{"formula": "ScGa3", "sg": "P63/mmc", "xc": "r²SCAN", "unit-cell volume (Z = 2) [Å³]": 137.1, "volume per atom [Å³]": 17.14}
{"formula": "Sc₃Bi₂Te", "sg": "C2/m, monoclinic", "xc": "r2SCAN+rVV10", "unit-cell volume (24 atoms) [Å³]": 630.0, "volume per atom [Å³]": 26.25}
{"formula": "Ta", "sg": "Fd-3m", "xc": "r²SCAN", "unit-cell volume (24 atoms) [Å³]": 445.7}
{"formula": "In₅AlSb₆", "sg": "P3m1, trigonal", "xc": "PET-MAD-S 1.6 (machine-learned potential)", "unit-cell volume (Z = 1) [Å³]": 408.1}
{"formula": "HfAuZn₄", "sg": "F4̄3m, cubic", "xc": "SG4", "unit-cell volume [Å³]": 369.8, "number of formula units Z": 4}
{"formula": "Mo₂RuNi", "sg": "Pmm2, orthorhombic", "xc": "r²SCAN", "unit-cell volume (Z = 1) [Å³]": 55.19}
{"formula": "BiMoS₃", "sg": "Pma2, orthorhombic", "xc": "r2SCAN+rVV10", "unit-cell volume (40 atoms) [Å³]": 861.2}
{"formula": "TaAu", "sg": "P4/mmm, tetragonal", "xc": "PET-OMat-S (machine-learned potential)", "unit-cell volume [Å³]": 35.15, "number of atoms in the cell": 2}
{"formula": "CoWCl₅", "sg": "Cmme, orthorhombic", "xc": "r2SCAN+U", "unit-cell volume [Å³]": 804.4, "number of atoms in the cell": 28}
{"formula": "GeSi₃", "sg": "P3m1, trigonal", "xc": "LDA", "unit-cell volume [Å³]": 80.20, "number of formula units Z": 1}
{"formula": "BaCaSi", "sg": "Pnma", "xc": "LDA", "unit-cell volume [Å³]": 368.5, "number of formula units Z": 4, "volume per atom [Å³]": 30.71}
{"formula": "NbV2", "sg": "Fd-3m", "xc": "PBE", "unit-cell volume (24 atoms) [Å³]": 366.0, "volume per atom [Å³]": 15.25}